{"formula": "Sr4HfTiO8", "sg": "Cmmm", "xc": "DFT (PBEsol)", "energy of mixing from Sr2TiO4 and Sr2HfO4 in the I4/mmm structure [meV/atom]": 4.738}